| Compound | Space group | Functional | Result |
|---|---|---|---|
| GeSe | P63mc | rVV10 | unit cell volume 119.1 Å³; number of atoms in the cell 4; volume per atom 29.77 Å³ |
| Hg2AlGa3Se4 | Cm | LDA | unit cell volume 504.4 Å³; number of atoms in the cell 20 |
| Cu3HgMnAsO6 | C2 | r2SCAN+U | cell volume V (Z = 2) 307.9 Å³; volume per atom 12.83 Å³ |
| intermetallic NbRu | P4/nmm | r2SCAN | volume of the conventional unit cell 63.95 Å³; number of formula units Z 2; volume per atom 15.99 Å³ |
| hafnium telluride (Hf5Te4) | I4/m | r2SCAN+D3(BJ) | cell volume (18 atoms) 427.3 Å³ |
| PtSnS2SeTe | Pm | PBE+D3(BJ) | unit cell volume 268.3 Å³; number of formula units Z 2 |
| HgAgCuSiTe4 | I-4 | r2SCAN | unit cell volume 475.4 Å³; number of formula units Z 2 |
| CrMo2Fe6Si3 | Immm | HSE06 | unit cell volume (Z = 2) 274.7 Å³ |
| Sn2Pb2SeS2Te | Cm | HSE06 | unit-cell volume 457.1 Å³; number of atoms in the cell 16; volume per atom 28.57 Å³ |
| ordered AlSb0.25P0.75 | P-43m | PET-MAD-S 1.6+D3(BJ) (machine-learned potential) | volume of the conventional unit cell (8 atoms) 178.0 Å³ |
| Cd2SiGeAs4 | I-4 | PBEsol | unit cell volume (16 atoms) 390.6 Å³; volume per atom 24.41 Å³ |
| Li5GeS2 | P-3m1 | r2SCANh | volume of the unit cell (Z = 2) 255.2 Å³; volume per atom 15.95 Å³ |
| Ni2GeSb | P-6m2 | PBEsol | unit cell volume (Z = 1) 60.93 Å³; volume per atom 15.23 Å³ |
| Fe16MnV2Ti5Si8 | I4/mmm | r2SCAN | volume of the unit cell 709.8 Å³; number of formula units Z 2 |
| magnesium gallium tin nitride (MgGa2SnN4) | I-42m | PBEsol | volume of the conventional unit cell 201.2 Å³; number of atoms in the cell 16 |
| calcite (calcium carbonate) | - | PBEsol | volume of the conventional unit cell (hexagonal axes) 364.5 Å³; number of atoms in the cell 30 |
| Ba5Se4Te | Immm | PET-OMat-S (machine-learned potential) | unit cell volume 776.2 Å³; number of formula units Z 2 |
| copper aluminum sulfide (CuAl5S8) | F-43m | PBE | volume of the unit cell 1009 Å³; number of formula units Z 4 |
| yttrium platinum phosphide (YPtP2) | I-4m2 | r2SCAN | unit-cell volume (8 atoms) 148.5 Å³ |
| platinum zirconium oxide (Pt2Zr2O) | P4/mmm | LDA | volume of the unit cell 76.27 Å³; number of formula units Z 1 |
| Zn7SeS5Te | Cm | HSE06 | cell volume V (Z = 2) 603.2 Å³ |
| intermetallic FeCoIrZn | F-43m | r2SCAN | unit cell volume 201.8 Å³; number of formula units Z 4; volume per atom 12.61 Å³ |
| HoO2H2Br | P21/m | HSE06+D3 | volume of the conventional unit cell (Z = 2) 145.2 Å³ |
| AgBGeSe4 | I-4 | PBEsol+D3(BJ) | volume of the unit cell (Z = 2) 304.0 Å³; volume per atom 21.71 Å³ |
| neodymium cobalt gallium selenide (Nd3CoGaSe7) | P63 | PBE | cell volume (Z = 2) 595.0 Å³ |
| 2H-MoSe2 | P63/mmc | rev-vdW-DF2 | cell volume (6 atoms) 123.1 Å³ |
| zirconium titanium niobium nitride (ZrTiNbN3) | Imm2 | PBEsol | volume of the unit cell 126.7 Å³; number of formula units Z 2 |
| hexagonal lanthanum trichloride | P63/m | PET-MAD-S 1.6 (machine-learned potential) | unit cell volume 215.6 Å³; number of formula units Z 2 |
| PbPSe3 | P21/c | PET-OMAD-S (machine-learned potential) | unit cell volume (20 atoms) 506.1 Å³; volume per atom 25.31 Å³ |
| wurtzite cadmium(II) telluride | P63mc | LAK | unit-cell volume (4 atoms) 150.4 Å³; volume per atom 37.61 Å³ |
| hexagonal YAlO3 | P63/mmc | r2SCAN+rVV10 | cell volume V (Z = 2) 116.8 Å³ |
| ordered Mg0.75Cd0.25O | Pmm2 | PET-OMat-S (machine-learned potential) | volume of the conventional unit cell 101.5 Å³; number of atoms in the cell 8; volume per atom 12.69 Å³ |